First-principles data

Q: What does r2SCAN+rVV10 give for monoclinic CaAl4O7(100) deposited on tetragonal GeO2(101)?
A: The shortest film–substrate distance is 1.81 Å.

Q: What does DFT (r2SCAN) give for the (211) surface of CaZn2Ga (Amm2)?
A: The specific surface energy is 0.94 J m⁻².

Q: What does DFT (r2SCAN) give for amorphous Mo–Si–N (36 at.% Mo, 17 at.% Si and 47 at.% N) (remark: a learned potential made the glass; this method failed its lab check)?
A: The total thermal conductivity κ at 300 K is 2.00 W m⁻¹ K⁻¹, the electronic thermal conductivity κe at T = 300 K is 1.36 W m⁻¹ K⁻¹ and the vibrational thermal conductivity at 300 K is 0.64 W m⁻¹ K⁻¹.

Task: estimate the PET-OMAD-S (machine-learned potential) result for Ag3Cu2NiIn2 (R3m) (external pressure of 5 GPa).
Answer: average volume per atom 14.9 Å^3/atom